Simulation summary

Cu2InSe2S in Cc; DFT-r2SCAN; mean Bader charge (Cu) 0.50 e; mean Bader charge (In) 1.19 e; mean Bader charge (Se) -0.65 e; mean Bader charge (S) -0.88 e
CaHf3N4 in P63/mmc, no. 194; DFT-r2SCAN; absorption of a small sphere in water (400 to 700 nm) 39 μm²/μm³; absorption of a small sphere in water (700 to 1350 nm) 7.1 μm²/μm³